First-principles data

crystal & space group & functional & remark & result \\
\hline
Fe$_{3}$CoNi$_{2}$Zn$_{2}$N$_{2}$ & Fmmm & PET-OMat-S (machine-learned potential) & - & volume of the conventional unit cell 432.1 Å³; number of atoms in the cell 40; volume per atom 10.80 Å³ \\
Y$_{3}$MgSn$_{2}$ & P2$_{1}$/m & DFT-r2SCAN & - & cell volume 328.6 Å³; number of atoms in the cell 12 \\
diamond-cubic Ge & Fd-3m & GFN1-xTB (tight binding) & - & volume of the unit cell (8 atoms) 195.1 Å³; volume per atom 24.38 Å³ \\
BaCu$_{2}$O$_{3}$ & I4$_{1}$/amd & DFT-r2SCAN & - & cell volume 344.6 Å³; number of formula units Z 4 \\
BaMgHg$_{2}$Al$_{2}$ & P$\bar{3}$m1 & DFT-r2SCAN & - & unit cell volume 149.8 Å³; number of formula units Z 1; volume per atom 24.96 Å³ \\
ordered La$_{2}$Te$_{1.5}$Se$_{0.5}$S & Pm & HSE06+D3(BJ) & - & unit cell volume 324.1 Å³; number of atoms in the cell 10 \\
double perovskite Ba$_{2}$YSbO$_{6}$ & Fm$\bar{3}$m & r²SCAN+rVV10 & - & unit cell volume (40 atoms) 594.4 Å³; volume per atom 14.86 Å³ \\
Zn$_{2}$SSe & P3m1 & DFT-PBE & - & unit cell volume 87.54 Å³; number of formula units Z 1 \\
Hf$_{2}$Ge & I4/mcm & r²SCAN+D3(BJ)+SOC & - & volume of the unit cell 226.9 Å³; number of formula units Z 4; volume per atom 18.91 Å³ \\
Cs$_{2}$K$_{2}$CdP$_{2}$ & R$\bar{3}$m & optB88-vdW & - & conventional cell volume (hexagonal axes, Z = 3) 838.9 Å³ \\
NdCuSn3 & I4mm & DFT-PBEsol & not the ground state & unit-cell volume (10 atoms) 241.3 Å³ \\
Li$_{2}$Cd$_{5}$O$_{5}$ & C2/m & DFT-r2SCAN & - & unit cell volume (Z = 2) 320.9 Å³ \\
GaSbS$_{2}$ & R$\bar{3}$m & DFT-r2SCAN & - & cell volume V (hexagonal axes) 266.4 Å³; number of atoms in the cell 12 \\
anti-Ruddlesden-Popper Sr$_{4}$P$_{2}$O & - & r²SCAN+rVV10 & - & unit cell volume 365.1 Å³; number of atoms in the cell 14 \\
LaRhP & I4$_{1}$md & DFT-r2SCAN & - & unit cell volume 247.7 Å³; number of formula units Z 4; volume per atom 20.64 Å³ \\
Zn$_{9}$Te$_{2}$SeC$_{9}$ & P$\bar{6}$2m & DFT-r2SCAN & - & unit-cell volume 289.1 Å³; number of formula units Z 1 \\
HfVSnS$_{6}$ & R3 & vdW-DF3-opt1 & - & cell volume V (hexagonal axes) 558.0 Å³; number of atoms in the cell 27 \\
Ta$_{2}$TcSbS$_{6}$ & C2/m & optB86b-vdW & - & volume of the unit cell (40 atoms) 803.2 Å³ \\
AgHgI2 & P3m1 & DFT-r2SCAN & - & volume of the unit cell 160.1 Å³; number of formula units Z 1 \\
Cu$_{5}$NiCo$_{2}$ & I4/mmm & PET-OMat-S (machine-learned potential) & - & unit cell volume (Z = 2) 183.8 Å³ \\
ordered Hf$_{0.25}$Zr$_{0.75}$Se$_{2}$ & P$\bar{4}$3m & GFN1-xTB (tight binding) & - & unit-cell volume (12 atoms) 284.3 Å³ \\
FrTlI$_{2}$ & R$\bar{3}$m & mBEEF & - & volume of the unit cell (hexagonal axes, Z = 3) 653.7 Å³ \\
W4Nb5 & P-3m1 & DFT-r2SCAN & - & volume of the conventional unit cell (9 atoms) 152.4 Å³ \\
ZnSc$_{2}$Se$_{4}$ & Pnma & DFT-r2SCAN & - & conventional cell volume 666.1 Å³; number of formula units Z 4 \\